{"formula": "hexagonal MoRu3", "sg": "P63/mmc", "xc": "DFT (r2SCAN)", "unit cell volume (8 atoms) [Å³]": 111.8}
{"formula": "cubic KSrMgIn", "sg": "F-43m", "xc": "BEEF-vdW", "cell volume V (16 atoms) [Å³]": 608.0}
{"formula": "Nb7Mo", "sg": "P4/mmm", "xc": "SevenNet-0 (machine-learned potential)", "cell volume V [Å³]": 144.0, "number of atoms in the cell": 8}
{"formula": "triclinic Cd2MgZnO4", "sg": "P1", "xc": "DFT (PBEsol)", "unit cell volume [Å³]": 220.3, "number of atoms in the cell": 16}
{"formula": "Pt2PdIrSi4", "sg": "Pm", "xc": "DFT (PBEsol)", "cell volume V [Å³]": 116.6, "number of atoms in the cell": 8, "volume per atom [Å³]": 14.57}
{"formula": "orthorhombic Co5Pt4", "sg": "Cmcm", "xc": "DFT (r2SCAN)", "volume of the conventional unit cell [Å³]": 472.0, "number of formula units Z": 4}
{"formula": "ordered cubic perovskite lead indium niobate", "xc": "DFT (PBEsol)", "unit cell volume (Z = 4) [Å³]": 547.2, "volume per atom [Å³]": 13.68}
{"formula": "Mg6Bi2N", "sg": "Fm-3m", "xc": "DFT (LDA)", "conventional cell volume (Z = 4) [Å³]": 717.7}
{"formula": "tetragonal Ni2TaAl", "sg": "P4/mmm", "xc": "DFT (PBEsol)", "conventional cell volume [Å³]": 51.01, "number of formula units Z": 1}
{"formula": "tetragonal Sc2GaGe2", "sg": "P4/mbm", "xc": "DFT (r2SCAN)", "unit cell volume (Z = 2) [Å³]": 184.8}
{"formula": "Ba2Ag4Zn3Sn", "sg": "P-4m2", "xc": "DFT (r2SCAN)", "conventional cell volume [Å³]": 241.1, "number of formula units Z": 1}
{"formula": "hexagonal CuIn2SnO6", "sg": "P-6m2", "xc": "DFT (r2SCAN)", "volume of the conventional unit cell [Å³]": 125.5, "number of formula units Z": 1}